Simulation summary

* In3Se4 (space group No. 166): DFT (r2SCAN) r2SCAN square-wire resistivity ρ (w = 8 nm, T = 300 K, any SOC correction included) 93.9 μΩ cm, electron transport relaxation time τ_tr at room temperature (Drude model, r2SCAN, incl. any SOC correction) 4.5 fs, Ziman resistivity ρ_e-ph at T = 77 K (r²SCAN plus SOC correction, if any) 22.60 μΩ cm, ħω_p (r²SCAN) 3.31 eV, (1/ρ)(dρ/dT) of the phonon-limited resistivity at room temperature in r2SCAN with any SOC correction 0.340 % per K, maximum-to-minimum directional resistivity ratio from r2SCAN with any spin-orbit coupling correction 7.47
* (HBr)(Br2) (space group No. 2): hybrid DFT (HSE06) computed E_g^dir 2.80 eV, computed energy gap including spin-orbit interaction 2.60 eV
* Cu3InTiTe4 (space group No. 11): r2SCAN+rVV10 shifted to the HSE06 gap refractive index n_b at 589 nm 4.30, n at 589 nm along the indicatrix axis 27° from the crystallographic c axis 4.69, n (λ = 589 nm, E at 11° to a) 5.31
* Ag4Cu, (001) slab, film thickness ca. 11 Å, Miller indices {103} in the underlying tetragonal lattice, Pd substitution at the outermost Ag positions: DFT-PBEsol average nearest-neighbour interatomic distance 2.633 Å, vertical height h between the lowest and highest atoms 9.703 Å, first-neighbor distance from a substitutional site to the film's host atoms 2.708 Å